DFT results

formula, space group, system, method, remark, result
ordered Ga0.75Al0.25P0.5Sb0.5, #156, [11-20] axis strained uniaxially by -2%, r2SCAN, -, a 4.089 Å; cell length c 13.59 Å; mass per unit volume 4.634 g/cc; mean nearest-neighbour distance 2.439 Å; smallest first-neighbour distance of antimony 2.561 Å; maximum distance from Sb to its first-shell neighbors 2.651 Å
ZnFeGaO4, Imma, at 600 K, r2SCAN+U, -, cubic anharmonic force as a percentage of the harmonic force at classical thermal displacements 22; percentage contribution of four-phonon processes to the scattering of heat-carrying phonons 8; percentage of lattice thermal conductivity from wave-like tunnelling 7
RuCu2Al, F-43m, -, TPSS, -, volume per atom 12.7 A^3/atom
Li10SnP2S12, P42mc, -, HSE12s, -, calculated minimum direct energy gap 3.275 eV; hole effective mass (harmonic mean over directions) 2.758 m0
Ta5Si, #166, -, PBEsol, -, electronic DOS in a window of about ±0.2 eV centered on the Fermi energy 0.807 states/eV per atom
Hf3RhPd2Ga3, #174, -, r2SCAN, -, Ga 4s electron count per atom (filled states) 1.1; EF-referenced center of mass of the occupied Ga 4s partial DOS -7.08 eV; Ga 4p electron count per atom (filled states) 2.4; EF-referenced center of mass of the occupied Ga 4p partial DOS -3.09 eV
Pb5SnSe6, #12, -, r2SCAN, -, "Eg (r2SCAN, no SOC) 0.33 eV"
LaAl12O19, #186, -, r2SCAN, -, Fermi-level density of states 0.11 per eV per atom
MgZr3N, #221, -, r2SCAN, -, energy below which phonons contribute half of the electrical resistivity at 77 K 15 meV
C11H16N2O2SiW, #2, -, r2SCAN+rVV10, -, shortest H–C bond length 1.08 Å; shortest C–O bond length 1.16 Å; nearest-neighbour N–N distance 1.20 Å; shortest N–W bond length 1.86 Å; shortest Si–C bond length 1.86 Å
MoRh2, #71, -, HSE06, -, lowest optical-branch frequency at the BZ center (negative for an imaginary mode) 136.8 cm⁻¹
Heusler Co2FeGe, Fm-3m, dilute Ga solute, r2SCAN, it replaces Ge, solution energy at the solubility limit -0.07 eV; solute relaxation volume -1.1 Å³ per solute atom